Hf2V3Fe (#166); r2SCAN; E_hull: 0.0 meV atom⁻¹; cohesive energy: 5.33 eV atom⁻¹; DOS(EF): 0.95 per eV per atom; bare electronic specific heat coefficient γ: 13.44 mJ/(mol K²); ρ: 9.99 g/cm³; formation enthalpy with spin-orbit coupling: -0.104 eV atom⁻¹
Ba2RhPtIn4 (#38); r2SCAN; E_hull: 0.0 meV atom⁻¹; cohesive energy: 3.79 eV atom⁻¹; DOS(EF): 0.45 per eV per atom; bare electronic specific heat coefficient γ: 8.56 mJ/(mol K²); ρ: 8.06 g/cm³; formation enthalpy with spin-orbit coupling: -0.680 eV atom⁻¹
Ta2FeB2 (#127); r2SCAN; E_hull: 0.0 meV atom⁻¹; cohesive energy: 7.31 eV atom⁻¹; DOS(EF): 0.33 per eV per atom; bare electronic specific heat coefficient γ: 3.85 mJ/(mol K²); ρ: 12.96 g/cm³; formation enthalpy with spin-orbit coupling: -0.718 eV atom⁻¹
SrBi6O4(PO4)4 (#2); r2SCAN; constant-volume heat capacity at 50 K: 143 J/(mol K); constant-volume heat capacity at 100 K: 285 J/(mol K); constant-volume heat capacity at 200 K: 459 J/(mol K); constant-volume heat capacity at 298 K: 558 J/(mol K); constant-volume heat capacity at 600 K: 694 J/(mol K); constant-volume heat capacity at 1000 K: 741 J/(mol K)
LaCo3Cr4O12 (#204); r2SCAN+U; constant-volume heat capacity at 50 K: 28 J/(mol K); constant-volume heat capacity at 100 K: 114 J/(mol K); constant-volume heat capacity at 200 K: 274 J/(mol K); constant-volume heat capacity at 298 K: 366 J/(mol K); constant-volume heat capacity at 600 K: 458 J/(mol K); constant-volume heat capacity at 1000 K: 484 J/(mol K)
HfZrNiSi3 (#38), constrained to the HfTiNiSi3 lattice; PBEsol+DMFT; γel: 7.482 mJ/(mol K²)
Nb2C (#164), uniaxial strain ε = -1.2% along [0001]; PBEsol+DMFT; γel: 3.222 mJ/(mol K²) [lab value: unstrained NbC0.5 (alloy, orthorhombic): Sommerfeld coefficient = 0.839 mJ/(mol K²)]
CoIr6Zn (#12); r2SCAN; E_hull: 21 meV atom⁻¹; cohesive energy: 6.16 eV atom⁻¹; DOS(EF): 0.65 per eV per atom; bare electronic specific heat coefficient γ: 12.32 mJ/(mol K²); ρ: 19.28 g/cm³; formation enthalpy with spin-orbit coupling: -0.039 eV atom⁻¹
Cr3PtB3 (#63); r2SCAN; E_hull: 122 meV atom⁻¹; cohesive energy: 5.25 eV atom⁻¹; DOS(EF): 0.32 per eV per atom; bare electronic specific heat coefficient γ: 5.32 mJ/(mol K²); ρ: 8.90 g/cm³; formation enthalpy with spin-orbit coupling: -0.286 eV atom⁻¹
CaIrZnAl (Amm2); r2SCAN; E_hull: 87 meV atom⁻¹; cohesive energy: 4.14 eV atom⁻¹; DOS(EF): 0.38 per eV per atom; bare electronic specific heat coefficient γ: 3.60 mJ/(mol K²); ρ: 6.87 g/cm³; formation enthalpy with spin-orbit coupling: -0.561 eV atom⁻¹
LaCoRuB2 (#119); r2SCAN; E_hull: 34 meV atom⁻¹; cohesive energy: 5.95 eV atom⁻¹; DOS(EF): 0.24 per eV per atom; bare electronic specific heat coefficient γ: 2.85 mJ/(mol K²); ρ: 7.30 g/cm³
B4AsP3 (#8); PET-OMAD-S (machine-learned potential); orientation-averaged linear thermal expansion coefficient αL(300 K): 2.087 ppm/°C; average Grüneisen parameter at 300 K: 0.444; isobaric heat capacity Cp at T = 300 K: 125.68 J/(mol K); S at 298.15 K: 98.72 J/(mol K)
Sr3CaMg8 (#160); r2SCAN; E_hull: 7 meV atom⁻¹; cohesive energy: 1.87 eV atom⁻¹; DOS(EF): 0.75 per eV per atom; bare electronic specific heat coefficient γ: 21.1 mJ/(mol K²); ρ: 2.24 g/cm³
CdTe (#205), element: Te; r2SCAN+rVV10, harmonic, at constant volume; harmonic heat capacity CV at 298 K (r2SCAN): 48.8 J/(mol K) [lab value: CdTe (zincblende, F-43m): heat capacity = 50 J/(mol K) (single crystal, 298 K)]
Ba5Au2Ga2 (#64); r2SCAN; E_hull: 28 meV atom⁻¹; cohesive energy: 3.08 eV atom⁻¹; DOS(EF): 0.80 per eV per atom; bare electronic specific heat coefficient γ: 16.92 mJ/(mol K²); ρ: 6.10 g/cm³; formation enthalpy with spin-orbit coupling: -0.553 eV atom⁻¹
V4MnSi3 (#140); r2SCAN; E_hull: 6 meV atom⁻¹; cohesive energy: 5.06 eV atom⁻¹; DOS(EF): 0.56 per eV per atom; bare electronic specific heat coefficient γ: 10.56 mJ/(mol K²); ρ: 5.62 g/cm³
LaRh2P2 (#129); r2SCAN; phonon entropy Sph(50 K): 12.0 J/(mol K); phonon entropy Sph(100 K): 46.0 J/(mol K); phonon entropy Sph(200 K): 107.5 J/(mol K); phonon entropy Sph(298 K): 151.5 J/(mol K); phonon entropy Sph(600 K): 234.5 J/(mol K); phonon entropy Sph(1000 K): 297.5 J/(mol K)
LaIr2Si4 (Pnma); r2SCAN; E_hull: 105 meV atom⁻¹; cohesive energy: 6.03 eV atom⁻¹; DOS(EF): 0.20 per eV per atom; bare electronic specific heat coefficient γ: 3.36 mJ/(mol K²); ρ: 9.11 g/cm³; formation enthalpy with spin-orbit coupling: -0.762 eV atom⁻¹
Y8NiCu2 (#12); r2SCAN; E_hull: 51 meV atom⁻¹; cohesive energy: 4.24 eV atom⁻¹; DOS(EF): 0.76 per eV per atom; bare electronic specific heat coefficient γ: 19.7 mJ/(mol K²); ρ: 5.25 g/cm³
Sc4FeBi (#15); r2SCAN; E_hull: 62 meV atom⁻¹; cohesive energy: 4.15 eV atom⁻¹; DOS(EF): 0.55 per eV per atom; bare electronic specific heat coefficient γ: 7.74 mJ/(mol K²); ρ: 5.41 g/cm³; formation enthalpy with spin-orbit coupling: -0.294 eV atom⁻¹
ScMgZrTi (#99); r2SCAN; E_hull: 66 meV atom⁻¹; cohesive energy: 3.99 eV atom⁻¹; DOS(EF): 0.76 per eV per atom; bare electronic specific heat coefficient γ: 7.16 mJ/(mol K²); ρ: 3.95 g/cm³
Ir3Zn22 (C2/m); r2SCAN; E_hull: 0.0 meV atom⁻¹; cohesive energy: 2.34 eV atom⁻¹; DOS(EF): 0.27 per eV per atom; bare electronic specific heat coefficient γ: 16.2 mJ/(mol K²); ρ: 9.25 g/cm³; formation enthalpy with spin-orbit coupling: -0.183 eV atom⁻¹
DyGa6 (#125); r2SCAN; E_hull: 0.0 meV atom⁻¹; DOS(EF): 0.14 per eV per atom; bare electronic specific heat coefficient γ: 2.31 mJ/(mol K²); ρ: 7.35 g/cm³
BaCuTeO6 (P312), (11-20) surface, 7.7 Å film; PBEsol+DMFT; γel: 20.682 mJ/(mol K²)
Hf3NbCN3 (#38), -1.5% isotropic strain within the (001) plane; PBEsol+DMFT; γel: 5.936 mJ/(mol K²)
FeIr2Zn (P4/mmm), +2% biaxial strain in the (001) plane; PBEsol+DMFT; γel: 36.876 mJ/(mol K²)
Fe6AlSnC2 (#225); PBEsol+DMFT; γel: 117.6 mJ/(mol K²)
Zr2PtCo3Si4 (#115); PBEsol+DMFT; γel: 13.92 mJ/(mol K²)
MgTiCo4 (#216); r2SCAN; E_hull: 26 meV atom⁻¹; cohesive energy: 4.33 eV atom⁻¹; DOS(EF): 1.14 per eV per atom; bare electronic specific heat coefficient γ: 16.20 mJ/(mol K²); ρ: 6.68 g/cm³
CoSn2 (#140); PBEsol+DMFT; γel: 4.968 mJ/(mol K²)
La3Cu3Au (#44); r2SCAN; E_hull: 51 meV atom⁻¹; cohesive energy: 4.18 eV atom⁻¹; DOS(EF): 0.75 per eV per atom; bare electronic specific heat coefficient γ: 12.32 mJ/(mol K²); ρ: 7.89 g/cm³; formation enthalpy with spin-orbit coupling: -0.348 eV atom⁻¹
CaMgAg4 (#191); r2SCAN; E_hull: 78 meV atom⁻¹; cohesive energy: 2.69 eV atom⁻¹; DOS(EF): 0.39 per eV per atom; bare electronic specific heat coefficient γ: 5.52 mJ/(mol K²); ρ: 6.47 g/cm³